At the r2SCAN+rVV10 level, Im-3m Li(100) on Cmcm VB(111) shows a separation work of 2.08 J/m^2, a shortest interatomic distance across the interface of 2.13 angstrom and a Φ(Li) − Φ(VB) of -1.64 eV.

According to r2SCAN+rVV10, Fm-3m MgO(100) on P-3m1 Ba3MgNb2O9(01-11) has a separation work of 2.10 J/m^2, a shortest interatomic distance across the interface of 2.09 angstrom and an interfacial dipole shift of -0.552 eV.

According to r2SCAN+rVV10, the B₂₇-TiB(101)/hexagonal ZnS(101̄0) [4H polytype] interface (remark: this method failed a lab check: work of separation) has a separation work of 2.33 J/m^2.

According to r2SCAN+rVV10, P-62m Pd2Si(11-21) on I4/mcm Mo5Si3(101) has a separation work of 3.80 J/m^2, a shortest interatomic distance across the interface of 2.48 angstrom and a Φ(Pd₂Si) − Φ(Mo₅Si₃) of 0.82 eV.

At the r2SCAN+rVV10 level, the rhombohedral Ge₄As₂Te₇(0001)/orthorhombic BaPdS₂(110) interface shows a separation work of 0.35 J/m^2 and a shortest interatomic distance across the interface of 3.40 angstrom.

According to r2SCAN+rVV10, the fcc Au(100)/zircon-type ZrSiO₄(110) interface (remark: this method failed a lab check: work of separation) has a separation work of 0.490 J/m^2.

According to r2SCAN+rVV10, P-43m Cu3TaTe4(100) on Pbam PbZrO3(001) has a separation work of 0.850 J/m^2, a shortest interatomic distance across the interface of 1.85 angstrom and an interfacial dipole shift of -0.194 eV.

According to r2SCAN+rVV10, the tetragonal WB(001)/1T'-MoTe₂(001) interface has a separation work of 1.25 J/m^2, a shortest interatomic distance across the interface of 2.70 angstrom and a Φ(WB) − Φ(MoTe₂) of -0.14 eV.

According to r2SCAN+rVV10, the trigonal ZrSe₂(0001)/corundum-type Mg₄Nb₂O₉(0001) interface has a separation work of 0.366 J/m^2, a shortest interatomic distance across the interface of 2.88 angstrom and an interfacial dipole shift of -0.0140 eV.

According to r2SCAN+rVV10, I-4 ZnAl2Te4(100) on Fm-3m PbSe(100) has a separation work of 0.23 J/m^2, a shortest interatomic distance across the interface of 3.62 angstrom and an interfacial dipole shift of -0.17 eV.

According to r2SCAN+rVV10, P63/mmc C(0001) on P-3m1 CaMg2N2(10-11) (remark: this method failed a lab check: work of separation) has a separation work of 0.37 J/m^2.

According to r2SCAN+rVV10, the interface between RuAl(110) and Re-terminated ReB₂(0001) has an ideal work of separation (W_sep) of 4.92 J/m^2, a work of adhesion (capped at twice the metal surface energy) of 4.92 J/m^2, a wetting angle θ of 35 ° and an interface distance d_int of 2.25 angstrom.

At the r2SCAN+rVV10 level, the cubic TaN(100)/tetragonal Ni₃P(100) interface, lattice match 2 shows a separation work of 3.30 J/m^2, a shortest interatomic distance across the interface of 1.90 angstrom and a Φ(TaN) − Φ(Ni₃P) of -1.71 eV.

At the r2SCAN+rVV10 level, the α-Pt₂Si(101)/rutile IrO₂(101) interface shows a separation work of 1.87 J/m^2, a shortest interatomic distance across the interface of 1.67 angstrom and a Φ(Pt₂Si) − Φ(IrO₂) of -0.352 eV.

According to r2SCAN+rVV10, the trigonal TiTe₂(0001)/cubic ScPtSb(110) interface (remark: this method failed a lab check: work of separation) has a separation work of 0.72 J/m^2.

At the r2SCAN+rVV10 level, the cubic LaTe(100)/hexagonal Si₃N₄(112̄0) interface (remark: this method failed a lab check: work of separation) shows a separation work of 2.54 J/m^2.